DFT results

AuO$_7$Y$_4$ (space group No. 12) by DFT (r2SCAN) => states at the Fermi level per eV per atom of its element (Y 4d) 0.005, states at the Fermi level per eV per atom of its element (Au 5d) 0.21, states at the Fermi level per eV per atom of its element (O 2p) 0.030
Ti3CoAl2C (space group Fd-3m) by DFT (r2SCAN) => states at the Fermi level per eV per atom of its element (Ti 3d) 1.48, states at the Fermi level per eV per atom of its element (Co 3d) 0.84, states at the Fermi level per eV per atom of its element (Al 3p) 0.47, states at the Fermi level per eV per atom of its element (C 2p) 0.11